DFT results

| Compound | Space group | Method | Remark | Result |
|---|---|---|---|---|
| Cs3Er2PuS6 | C2/m | r2SCAN+rVV10 shifted to the HSE06 gap | 4f levels left out | computed onset above band gap 0.45 eV; onset of direct absorption at 10 per μm 4.40 eV; direct absorption at 589 nm 0.00 per μm; efficiency of an ideal solar cell 0.5 μm thick by direct absorption 6.0 % |
| K2Eu2BiSb | P4mm | r2SCAN+rVV10 shifted to the HSE06 gap | - | computed onset above band gap 0.05 eV; onset of direct absorption at 10 per μm 1.69 eV; direct absorption at 589 nm 8.9 per μm; efficiency of an ideal solar cell 0.5 μm thick by direct absorption 31.2 % |
| NbP4O12 | C2/c | r2SCAN shifted to the HSE06 gap | - | computed onset above band gap 0.07 eV; onset of direct absorption at 10 per μm 5.48 eV; direct absorption at 589 nm 0.00 per μm; efficiency of an ideal solar cell 0.5 μm thick by direct absorption 4.1 % |
| Rb2UO2I4 | C2/m | r2SCAN shifted to the HSE06 gap with spin–orbit coupling | - | computed onset above band gap 0.06 eV; onset of direct absorption at 10 per μm 2.84 eV; direct absorption at 589 nm 0.00 per μm; efficiency of an ideal solar cell 0.5 μm thick by direct absorption 16.3 % |
| CsNa2P | Pmmn | r2SCAN+rVV10 shifted to the HSE06 gap | - | computed onset above band gap 0.27 eV; onset of direct absorption at 10 per μm 2.15 eV; direct absorption at 589 nm 9.3 per μm; efficiency of an ideal solar cell 0.5 μm thick by direct absorption 25.3 % |
| Ag2AuPS4 | Fmm2 | r2SCAN shifted to the HSE06 gap | - | computed onset above band gap 0.39 eV; onset of direct absorption at 10 per μm 3.14 eV; direct absorption at 589 nm 0.00 per μm; efficiency of an ideal solar cell 0.5 μm thick by direct absorption 9.9 % |
| C13H14N2O2 | P-1 | r2SCAN+rVV10 shifted to the HSE06 gap | - | computed onset above band gap 0.07 eV; onset of direct absorption at 10 per μm 2.66 eV; direct absorption at 589 nm 0.00 per μm; efficiency of an ideal solar cell 0.5 μm thick by direct absorption 10.5 % |
| C13H9AlBCl6N | P-1 | r2SCAN+rVV10 shifted to the HSE06 gap | - | computed onset above band gap 0.05 eV; onset of direct absorption at 10 per μm 3.31 eV; direct absorption at 589 nm 0.00 per μm; efficiency of an ideal solar cell 0.5 μm thick by direct absorption 10.9 % |
| BiFe(AsO4)2 | I-4m2 | r2SCAN+U shifted to the HSE06 gap | - | computed onset above band gap 0.26 eV; onset of direct absorption at 10 per μm 3.35 eV; direct absorption at 589 nm 2.4 per μm; efficiency of an ideal solar cell 0.5 μm thick by direct absorption 20.4 % |
| BaGa2As2 | P2_1/c | r2SCAN+rVV10 shifted to the HSE06 gap | - | computed onset above band gap 0.22 eV; onset of direct absorption at 10 per μm 2.16 eV; direct absorption at 589 nm 6.7 per μm; efficiency of an ideal solar cell 0.5 μm thick by direct absorption 21.7 % |
| PaIBr3 | C2/m | r2SCAN+rVV10 shifted to the HSE06 gap | - | computed onset above band gap 0.40 eV; onset of direct absorption at 10 per μm 5.06 eV; direct absorption at 589 nm 0.00 per μm; efficiency of an ideal solar cell 0.5 μm thick by direct absorption 1.3 % |
| La6CmO12 | R-3 | r2SCAN shifted to the HSE06 gap | - | computed onset above band gap 0.11 eV; onset of direct absorption at 10 per μm 2.75 eV; direct absorption at 589 nm 2.3 per μm; efficiency of an ideal solar cell 0.5 μm thick by direct absorption 22.7 % |
| Rb2NpSnTe4 | P2/m | r2SCAN+rVV10 shifted to the HSE06 gap | - | computed onset above band gap 0.00 eV; direct absorption at 589 nm 8.5 per μm; efficiency of an ideal solar cell 0.5 μm thick by direct absorption 17.1 % |
| YAgZrS4 | Imma | r2SCAN shifted to the HSE06 gap | - | computed onset above band gap 0.28 eV; onset of direct absorption at 10 per μm 2.98 eV; direct absorption at 589 nm 3.5 per μm; efficiency of an ideal solar cell 0.5 μm thick by direct absorption 23.3 % |
| Th4PaO10 | I4/m | r2SCAN shifted to the HSE06 gap | - | computed onset above band gap 0.13 eV; onset of direct absorption at 10 per μm 2.42 eV; direct absorption at 589 nm 0.00 per μm; efficiency of an ideal solar cell 0.5 μm thick by direct absorption 15.9 % |
| CsCrP2Se4S3 | C2 | r2SCAN+rVV10 shifted to the HSE06 gap | - | computed onset above band gap 0.07 eV; onset of direct absorption at 10 per μm 2.99 eV; direct absorption at 589 nm 0.00 per μm; efficiency of an ideal solar cell 0.5 μm thick by direct absorption 7.7 % |
| Fr2PdSe2 | Immm | r2SCAN+rVV10 shifted to the HSE06 gap | - | computed onset above band gap 0.74 eV; onset of direct absorption at 10 per μm 2.91 eV; direct absorption at 589 nm 0.00 per μm; efficiency of an ideal solar cell 0.5 μm thick by direct absorption 8.3 % |
| manganese metastannate (MnSnO3) | C2/c | r2SCAN+U shifted to the HSE06 gap | - | computed onset above band gap 0.79 eV; onset of direct absorption at 10 per μm 4.71 eV; direct absorption at 589 nm 0.00 per μm; efficiency of an ideal solar cell 0.5 μm thick by direct absorption 3.0 % |
| YNbRh2Bi2 | Pmn2_1 | r2SCAN shifted to the HSE06 gap | - | computed onset above band gap 0.47 eV; onset of direct absorption at 10 per μm 1.71 eV; direct absorption at 589 nm 38 per μm; efficiency of an ideal solar cell 0.5 μm thick by direct absorption 20.5 % |